Calculated properties

Cs2RbBi3Te2SSe3 (P1) was studied in PET-OMat-S (machine-learned potential), where its unit-cell volume (Z = 1) equals 434.6 Å³ and its volume per atom equals 36.21 Å³. Within r2SCAN, Cs3LiCd2Sn2 (C2/m) is found to have a unit-cell volume of 675.7 Å³, a number of formula units Z of 2 and a volume per atom of 42.23 Å³. Within r2SCAN, V6O13 (C2/m) is found to have a unit-cell volume of 431.7 Å³ and a number of atoms in the cell of 38. La2Sn2O7 (Fd-3m) was studied in PBEsol, where its unit-cell volume (Z = 8) equals 1225 Å³. Within PBEsol, Al2BP2As (P3m1) is found to have a unit-cell volume (6 atoms) of 109.3 Å³. Cu15Mg8NiO32 (C2/m) was studied in r²SCAN+U, where its unit-cell volume equals 1234 Å³ and its number of atoms in the cell equals 112. Within PBE, Fe3Ni2 (Fmmm) is found to have a unit-cell volume of 228.3 Å³ and a number of formula units Z of 4. PdAu3 (P63/mmc) was studied in EAM (force field), where its unit-cell volume equals 131.6 Å³, its number of atoms in the cell equals 8 and its volume per atom equals 16.45 Å³. Within r2SCAN, vanadium carbide (P-6m2) is found to have a unit-cell volume of 18.59 Å³, a number of atoms in the cell of 2 and a volume per atom of 9.293 Å³. Within PET-OMat-S (machine-learned potential), In4NAs3 (R3m) is found to have a unit-cell volume (hexagonal axes) of 625.2 Å³, a number of formula units Z of 3 and a volume per atom of 26.05 Å³. Within r²SCAN+U, Co2Mn3O8 (Pmn21) is found to have a unit-cell volume (26 atoms) of 263.4 Å³. Within PBE, LaYRe4Si2C2 (Amm2) is found to have a unit-cell volume of 322.8 Å³ and a number of formula units Z of 2. Within PBEsol, brookite titanium dioxide (Pbca) is found to have a unit-cell volume (24 atoms) of 255.7 Å³ and a volume per atom of 10.65 Å³. Fe4O3F5 (Cmcm) was studied in PBE+U, where its unit-cell volume (48 atoms) equals 560.2 Å³. Within r2SCAN, Fe3O3N (Ima2) is found to have a unit-cell volume (28 atoms) of 291.2 Å³. Within r2SCAN, ZrW2 (Fd-3m) is found to have a unit-cell volume (24 atoms) of 444.5 Å³. Within r²SCAN+rVV10, Ag2Mg5Cd3I18 (P1) is found to have a unit-cell volume of 968.0 Å³ and a number of formula units Z of 1. Within LDA, SiSn (F-43m) is found to have a unit-cell volume of 212.8 Å³ and a number of formula units Z of 4. Within optB88-vdW, AgScSe2 (R-3m) is found to have a unit-cell volume (hexagonal axes) of 322.7 Å³, a number of atoms in the cell of 12 and a volume per atom of 26.89 Å³. Within r²SCAN+rVV10, irarsite (IrAsS) (P213) is found to have a unit-cell volume of 194.5 Å³ and a number of atoms in the cell of 12. Rh4Zn3Al (I4/mmm) was studied in WC, where its unit-cell volume (Z = 2) equals 210.6 Å³ and its volume per atom equals 13.16 Å³. Na3Mg3Zr7NbN14 (R3) was studied in PBEsol, where its unit-cell volume (hexagonal axes, Z = 3) equals 975.2 Å³ and its volume per atom equals 11.61 Å³. YScLa2O6 (P-3m1) was studied in PBE, where its unit-cell volume (10 atoms) equals 165.3 Å³ and its volume per atom equals 16.53 Å³. Within HSE06, UPb2TeO8 (P21/c) is found to have a unit-cell volume (24 atoms) of 362.3 Å³. Ca3NP (P63/mmc) was studied in OFR2, where its unit-cell volume (Z = 2) equals 207.4 Å³. Within r2SCAN, B2O3 (Cmcm) is found to have a unit-cell volume of 199.4 Å³ and a number of formula units Z of 4. InAlAsBi (P3m1) was studied in PET-MAD-S 1.6 (machine-learned potential), where its unit-cell volume equals 121.1 Å³ and its number of atoms in the cell equals 4. Within PET-OMat-S (machine-learned potential), Ni6PtPd (Fm-3m) is found to have a unit-cell volume of 385.7 Å³ and a number of atoms in the cell of 32. Within PBEsol, HfTa2C3 (I4/mmm) is found to have a unit-cell volume of 135.8 Å³, a number of atoms in the cell of 12 and a volume per atom of 11.31 Å³. cubic calcium metasilicate perovskite (Pm-3m) was studied in AFQMC, where its unit-cell volume (5 atoms) equals 45.70 Å³ and its volume per atom equals 9.140 Å³. Within r2SCAN, La3AgAu (Cmcm) is found to have a unit-cell volume of 582.4 Å³ and a number of formula units Z of 4. Within r2SCAN, ThCN (C2/m) is found to have a unit-cell volume (Z = 4) of 203.5 Å³.